compound; symmetry; functional; ΔE_hull [meV per atom]; cohesive energy (E_coh) [eV per atom]; DOS at EF [per eV per atom]; γ_bare [mJ/(mol K²)]; density [g/cc]; formation energy with SOC [eV per atom]
Ir5 Mn1 Ti6; #65; r2SCAN meta-GGA; 43; 6.40; 0.73; 20.5; 12.36; -0.819
Hf2O; Pnnm; r2SCAN meta-GGA; 51; 7.07; 0.25; 1.74; 13.55; -1.880